Simulation summary

B11 TiAg (P4/nmm)
functional: PBEsol
remark: doubtful: the average over energy may be far from the value at the Fermi level itself, and can even change the other way
density of states within about 0.4 eV of the Fermi level: 0.584 states/eV per atom

TmTlSe2 (R-3m), 300 K
functional: r²SCAN+rVV10
lattice thermal conductivity: 1.6 W/(m K)
isotopically pure lattice thermal conductivity: 1.6 W/(m K)
lattice thermal conductivity in 100 nm grains: 1.2 W/(m K)
lattice thermal diffusivity: 1.1 mm²/s
isochoric heat capacity: 1.46 MJ/(m³ K)
heat capacity weighted anharmonic linewidth percent of frequency: 2.6

WMnAl2O8 (Cmmm)
functional: TASK
net magnetic moment: 0.25 μB/atom

Mg2BaLi2Ge2 (R-3m)
functional: HSE06+SOC
undoped conductivity over relaxation time (300 K): 4.5 ×10¹⁸ per Ω m s
undoped conductivity over relaxation time (600 K): 8.4 ×10¹⁸ per Ω m s
undoped conductivity over relaxation time (900 K): 13 ×10¹⁸ per Ω m s

vertical PtTeSe/Sb2Te3 heterostructure of monolayers
functional: r²SCAN+rVV10 with HSE06 band edges
electron barrier from the lower sheet into the upper: 0.0946 eV

glassy C78H22 (mass density 2.332 g cm⁻³)
functional: r²SCAN+rVV10
remark: a learned potential made the glass
harmonic heat capacity (500 K): 1.41 J/(g K)
harmonic heat capacity (600 K): 1.62 J/(g K)

AlRuMnTi (F-43m)
functional: r²SCAN
shear modulus: 61.7 GPa
Young's modulus: 161 GPa
Poisson ratio: 0.30
density: 6.86 g/cm³
hydrostatic bulk modulus: 135 GPa
universal anisotropy index: 3.8

MnBa2H7 (Cm)
functional: PBEsol
density: 4.395 g/cm³
mean distance to the nearest neighbour: 1.780 Å
lattice constant a: 7.724 Å
lattice constant b: 8.330 Å
lattice constant c: 5.522 Å
β of the conventional cell: 134.3 °

LaLi2KCl6 (R3)
functional: r²SCAN+rVV10
hole mass (in the ab plane): 9.3 m_e
hole mass (along c): 3.3 m_e

CdHg2Te2S (Cmc2_1)
functional: r²SCAN+SOC
remark: The undoped crystal's own electrons and holes change the coefficient by 10 μV/K or more up to 10¹⁸ per cm³ at 300 K, up to 10¹⁹ at 600 K and up to 10²⁰ at 900 K, and the second set's often at heavier doping and lower temperature too. Those values, of which some even have their sign reversed, hang on the gap, and on giving electrons and holes the same relaxation time. r2SCAN usually makes a gap too narrow. HSE06 gives these bands a gap of 0.47 eV
undoped Seebeck coefficient (a, 300 K): -147 μV/K
undoped Seebeck coefficient (a, 600 K): -113 μV/K
undoped Seebeck coefficient (a, 900 K): -105 μV/K
undoped Seebeck coefficient (b, 300 K): -149 μV/K
undoped Seebeck coefficient (b, 600 K): -109 μV/K
undoped Seebeck coefficient (b, 900 K): -98 μV/K

Fe2AgKCl8 (P-3m1)
functional: r²SCAN+U+rVV10
distance to the next valence band of its spin: 0.11 eV

C18H30F2O2P2 (P-1)
functional: r²SCAN+rVV10
electrons per atom (filled shells, O 2p): 4.6
band centre from the valence band top (filled shells, O 2p): -5.29 eV
electrons per atom (filled shells, F 2p): 5.2
band centre from the valence band top (filled shells, F 2p): -6.37 eV

Cu2Ag5 (C2/m)
functional: r²SCAN
density of states within about 0.4 eV of the Fermi level: 0.279 states/eV per atom

K4GeO4 (P-1)
functional: HSE06
calculated least direct gap: 4.60 eV
calculated band gap with spin-orbit coupling: 4.54 eV

spinel V2MgO4, -0.8% uniaxial deformation along [001]
functional: SevenNet-0 (machine-learned potential)
remark: not the ground state; without LO-TO splitting
highest zone-center phonon frequency: 587 cm-1

Zn3Fe2Al4O12 (C2/m)
functional: r²SCAN+U
electron density of states mass: 8.7 m_e
effective density of conduction states at 300 K: 6.4e+20 per cm³
distance to the next conduction band of its spin: 0.11 eV
hole mass: 9.6 m_e
hole density of states mass: 9.1 m_e
effective density of valence states at 300 K: 6.9e+20 per cm³